* Cu2MgSiSe2S2 (space group C2): ensemble Monte Carlo (on r2SCAN's valleys corrected by HSE06) electron drift velocity reduction from E_peak to 2E_peak 30 %, peak electron drift velocity 1.52 10⁷ cm/s, field required for 90% of maximum electron velocity 32 kV/cm, electron mobility parallel to the electric field (Monte Carlo) 690 cm²/(V s), field strength at which the electron drift velocity vd peaks 47 kV/cm, average electron energy at 100 kV/cm 0.368 eV
* MgGa₂TeSe₃ (space group #1), temperature: 600 K: r2SCAN+rVV10 ω at 50% κph accumulation (100 nm grains) 42 cm-1, ω at 90% κph accumulation (100 nm grains) 90 cm-1
* calcium hafnium niobium nitride Ca₄HfNb₃N₈ (space group #166): r²SCAN magnitude of the Nb quadrupole coupling constant 16.6 MHz, highest nuclear quadrupole resonance frequency of niobium 2.68 MHz
* potassium thorium fluoride K₂ThF₆ (space group #189): r²SCAN phonon cutoff frequency 458 cm-1, average phonon frequency ⟨ω⟩ 217 cm-1, Debye temperature from the mean lattice vibrational frequency 416 K, max. phononic bandgap width 0 cm-1, ZPE 40.3 meV atom⁻¹, cV(298 K) 0.476 J/(g K)
* Cd₄Mg₃S₂Se₅ (space group #160): SevenNet-l3i5+D3(BJ) (machine-learned potential) formation enthalpy -0.88 eV/atom
* Ru-Pt-In compound RuPtIn₂ (space group #123): r²SCAN magnetic moment per atom 0.05 μ_B/atom
* tantalum cobalt arsenide Ta₆CoAs₂ (space group #189): r²SCAN ε″ (interband, 3 eV) 17, ε″ (interband, 5 eV) 13
* barium zinc oxide BaZnO₂ (space group #152), hole transport: HSE06 + spin-orbit coupling 900 K Seebeck coefficient when doped to 1e+18 carriers per cubic centimeter 860 uV/K, 900 K Seebeck coefficient when doped to 1e+19 carriers per cubic centimeter 662 uV/K, 900 K Seebeck coefficient when doped to 1e+20 carriers per cubic centimeter 464 uV/K, 900 K Seebeck coefficient when doped to 1e+21 carriers per cubic centimeter 268 uV/K
* DyRh3Si2 (space group P6/mmm): r2SCAN + spin-orbit coupling (remark: The undoped crystal's own electrons and holes change the coefficient by 10 μV/K or more up to 10²¹ per cm³ at 300 K, up to 10²¹ at 600 K and up to 10²¹ at 900 K, and the second set's often at heavier doping and lower temperature too. Those values, of which some even have their sign reversed, hang on the overlap, and on giving electrons and holes the same relaxation time) S (undoped, τ ∝ 1/DOS, 300 K) -2 uV/K, S (undoped, τ ∝ 1/DOS, 600 K) -4 uV/K, S (undoped, τ ∝ 1/DOS, 900 K) -8 uV/K
* bismuth indium sulfide BiInS₂ (space group #3): r2SCAN+rVV10 volume-normalised absorption cross-section of a small spherical particle in water over 400–700 nm 18 μm²/μm³, volume-normalised absorption cross-section of a small spherical particle in water over 700–1350 nm 11 μm²/μm³
* lanthanum iridium antimonide LaIrSb (space group #189): r²SCAN average interband contribution to Im(ε) in the 800–2500 nm range 17
* Mg₂Ti₄CN (space group #164): r²SCAN ε″ (interband, 0.5 eV) 29, ε″ (interband, 0.75 eV) 30, ε″ (interband, 1 eV) 28, ε″ (interband, 1.25 eV) 24, ε″ (interband, 1.5 eV) 20, ε″ (interband, 2 eV) 14